First-principles data

crystal  space group  functional  result
monoclinic MnSiN2 (manganese silicon nitride)  #8  MACE-MPA-0 (machine-learned potential)  volume of the conventional unit cell (Z = 2) 83.28 Å³; volume per atom 10.41 Å³
trigonal AlInBN3  #156  r²SCAN+rVV10  volume of the conventional unit cell 62.82 Å³; number of formula units Z 1
hexagonal TiHf2N3  #194  DFT-r2SCAN  volume of the conventional unit cell (Z = 2) 132.8 Å³; volume per atom 11.07 Å³
trigonal In3PAsSb  #156  optPBE-vdW  volume of the conventional unit cell 187.0 Å³; number of atoms in the cell 6; volume per atom 31.17 Å³
H4B2O4  P21/c  HSE06+D3  volume of the conventional unit cell 362.8 Å³; number of formula units Z 4
monoclinic Al3InN3As  #8  DFT-r2SCAN  volume of the conventional unit cell (16 atoms) 261.9 Å³
cubic MnYF6  #225  PET-OMat-S (machine-learned potential)  volume of the conventional unit cell (Z = 4) 565.0 Å³
tetragonal Hf2BiNaO6  #99  DFT-PBE  volume of the conventional unit cell 142.6 Å³; number of formula units Z 1; volume per atom 14.26 Å³